{"formula": "Ti2Ni3Al", "sg": "Cmmm", "xc": "r²SCAN", "real relative permittivity (n² − k²) at 633 nm": 9.7, "imaginary permittivity ε″ at 633 nm": 12}
{"formula": "triclinic C₁₀H₁₂ClNO₂", "sg": "No. 2", "xc": "r2SCAN+rVV10", "electron effective mass along an axis tilted 15 degrees from [11̄0] [m0]": 2.8, "electron effective mass along an axis tilted 4 degrees from [110] [m0]": 5.0, "electron mass 2° off the ab-plane normal [m0]": 29}
{"formula": "tetragonal Ba2 Ga1 Pd4 Zn3", "sg": "No. 115", "xc": "r²SCAN", "R(450 nm) [%]": 49, "R(550 nm) [%]": 62, "R(633 nm) [%]": 63, "R(650 nm) [%]": 64}
{"formula": "triclinic C₅H₅N₂NaO₄", "sg": "No. 2", "xc": "r2SCAN+rVV10", "C45 [GPa]": 5.7, "C46 [GPa]": 0.5, "C56 [GPa]": -1.0}
{"formula": "orthorhombic Cd1 Cs1 Se3 Y1", "sg": "No. 63", "xc": "r2SCAN+rVV10 with HSE06 band edges", "p-type Fermi-level pinning energy relative to the valence band maximum [eV]": 0.04, "n-type pinning energy below the conduction band minimum [eV]": 0.76}
{"formula": "monoclinic C2 F2 O4 Xe1", "sg": "No. 12", "case": "at 6 GPa", "xc": "DD-RSH-CAM", "theoretical band-gap energy [eV]": 7.02}
{"formula": "InAlP2", "sg": "P-4m2", "case": "electrons", "xc": "r2SCAN+SOC", "peak relaxation-time-normalized power factor at 300 K [×10¹⁰ W/(m K² s)]": 12, "peak relaxation-time-normalized power factor at 600 K [×10¹⁰ W/(m K² s)]": 42, "peak relaxation-time-normalized power factor at 900 K [×10¹⁰ W/(m K² s)]": 88}
{"formula": "tetragonal Ga1 La3 Zn2", "sg": "No. 123", "xc": "r²SCAN", "density [g/cm^3]": 6.417, "nearest-neighbor distance averaged over all atoms [Å]": 3.243, "unit-cell parameter a [Å]": 3.737, "lattice constant c [Å]": 11.43, "La-site bond length averaged over the 8 nearest neighbours [Å]": 3.258}
{"formula": "hexagonal Ho1 Mn6 Sn6", "sg": "No. 191", "xc": "r²SCAN", "formation energy from the elements [eV atom⁻¹]": -0.18}
{"formula": "orthorhombic Hf1 In2 Sc1", "sg": "No. 65", "xc": "r²SCAN", "electronic density of states at the Fermi level N(EF) [per eV per atom]": 0.51}
{"formula": "Ti2Pt9Ge", "sg": "P4/mmm", "case": "Au substituting for Pt (site 1 of 4), 1 in 18", "xc": "MS-PBEl", "electronic DOS in a window of about ±0.4 eV centered on the Fermi energy [states/eV per atom]": 0.569}
{"formula": "CaAlTaO5", "sg": "C2/c", "case": "Li on Ca's site, in the growth that favours it most", "xc": "r2SCAN with HSE06 band edges", "defect formation energy E^f for a mid-gap Fermi level [eV]": 0.95}
{"formula": "Hf2MnRh", "sg": "P4/mmm", "xc": "PBEsol+DMFT", "largest long-lived d-shell local moment in the paramagnetic state [μ_B]": 0.134, "largest instantaneous d-shell magnetic moment [μ_B]": 1.746, "quasiparticle mass renormalization": 1.135}
{"formula": "monoclinic Cs3 Pa1 Sn2 Te6", "sg": "No. 12", "xc": "r2SCAN+rVV10", "dNN(Pa–Te) [Å]": 3.02, "dNN(Sn–Te) [Å]": 3.19, "dNN(Cs–Te) [Å]": 3.76}
{"formula": "orthorhombic Cr1 Ir1 Mn1 Ni1", "sg": "No. 47", "xc": "PET-OMat-S (machine-learned potential)", "remark": "not the ground state", "volume per atom [A^3/atom]": 12.4}
{"formula": "hexagonal Cd1 S1", "sg": "No. 186", "case": "(101̄0) face, outermost layer Cd1 S1, subsurface Cd2S2", "xc": "r2SCAN+rVV10", "theoretical band gap at the surface [eV]": 1.09}
{"formula": "rhombohedral La4 Sc1", "sg": "No. 166", "case": "at 1.5 GPa", "xc": "HSE03", "electronic DOS in a window of about ±0.2 eV centered on the Fermi energy [states/eV per atom]": 1.237}
{"formula": "tetragonal SiS2", "sg": "I-42d", "case": "(101) surface, ending in half a plane of S over S and Si", "xc": "r²SCAN", "surface formation energy [J/m2]": 0.76}
{"formula": "orthorhombic Ba1 In1 P1", "sg": "No. 62", "xc": "r2SCAN+rVV10", "shear modulus [GPa]": 28.3, "Young's modulus (Y) [GPa]": 70.1, "Poisson's ratio (μ)": 0.24, "density [g/cm^3]": 5.24, "incompressibility K [GPa]": 44.4, "universal anisotropy index (5G_V/GR + KV/KR − 6)": 0.06}
{"formula": "Im-3m Nb(110) on P-1 HfZrO4(110) [baddeleyite (110)], fit 3", "xc": "r2SCAN+rVV10", "remark": "this method failed a lab check: work of separation", "work of separation (WoS) [J/m2]": 2.07}
{"formula": "rhombohedral Au2 Bi1 Sn1", "sg": "No. 160", "xc": "r2SCAN+rVV10", "absorption cross section per unit volume of a small sphere in water from 400 to 700 nm [μm²/μm³]": 9.8, "absorption cross section per unit volume of a small sphere in water from 700 to 1350 nm [μm²/μm³]": 2.5}
{"formula": "Fm3̄m Yb (100)/P2₁/m HfS₃ (001) Schottky contact", "xc": "r2SCAN+rVV10 with HSE06 band edges", "remark": "this method failed a lab check: a barrier's change between two metals on one substrate", "ΦBn [eV]": 0.07, "ΦBp [eV]": 1.87}
{"formula": "orthorhombic Ba2 Cu1 Ir1", "sg": "No. 38", "xc": "r²SCAN", "bare conduction-electron plasma energy Ep [eV]": 1.67, "smallest principal Drude plasma energy ħω_p [eV]": 1.13, "lowest bulk plasmon energy [eV]": 7.66, "solar absorptivity of the opaque material [%]": 52, "visible light transmittance of a 10 nm film [%]": 32, "width of the hyperbolic region [eV]": 0.00}
{"formula": "orthorhombic Al1 La3 O6", "sg": "No. 36", "case": "Si atom occupying an Al lattice site, in the growth that favours it most", "xc": "r2SCAN with HSE06 band edges", "remark": "further charges may be stable", "E_form at the VBM (q = +1) [eV]": -4.09}
{"formula": "tetragonal Nb2 Ru3 Ti1", "sg": "No. 123", "case": "(101) face, 11.6 Å film", "xc": "HSE", "vacuum work function [eV]": 4.11}
{"formula": "tetragonal Li1 O3 Ta1", "sg": "No. 99", "xc": "r2SCAN shifted to the HSE06 gap", "direct absorption edge (α = 1 μm⁻¹) [eV]": 4.93, "theoretical absorption threshold measured from the band-gap energy [eV]": 1.11, "direct absorption edge (α = 10 μm⁻¹) [eV]": 5.60, "direct absorption coefficient at 589 nm [per μm]": 0.00, "theoretical maximum power conversion efficiency of a 0.5 μm thick solar cell from direct absorption [%]": 0.0}
{"formula": "orthorhombic Ag1 Ca2 Zn3", "sg": "No. 69", "xc": "r²SCAN", "average volume of calcium atoms by Bader partitioning [Å^3]": 14.7, "average volume of silver atoms by Bader partitioning [Å^3]": 29.4, "average volume of zinc atoms by Bader partitioning [Å^3]": 24.6}
{"formula": "triclinic C₈H₁₁N₅O₄", "sg": "No. 2", "xc": "r2SCAN+rVV10", "effective electron mass at 27° to the a* axis [m0]": 4.5, "electron effective mass along an axis tilted 2 degrees from [111̄] [m0]": 8.5}
{"formula": "triclinic Er6 I10 Ir1", "sg": "No. 2", "xc": "r2SCAN+rVV10 shifted to the HSE06 gap", "index of refraction at 589 nm along a principal axis tilted 19° from a": 2.47, "principal refractive index at 589 nm (35° from b)": 2.73, "589 nm refractive index for polarization 37° off the c-axis": 2.83}
{"formula": "4H-ZnS", "sg": "P63mc", "case": "(21-30) surface, ending in ZnS over Zn2S2, from the bulk band edges", "xc": "r²SCAN", "E_vac − E_VBM [eV]": 6.34, "observed": "ZnS (phase not stated): surface ionisation energy = 7.5 eV (photothreshold)"}
{"formula": "orthorhombic B4 Mo3 Zr1", "sg": "No. 25", "xc": "GGA-PBEsol", "Debye temperature from elastic wave velocities [K]": 711.1}
{"formula": "trigonal Ir2 Ni1 O9 Sr3", "sg": "No. 164", "xc": "r²SCAN", "mean local plus induced spin moment per Ni atom [μ_B]": 1.87, "mean local plus induced spin moment per Ir atom [μ_B]": 2.05}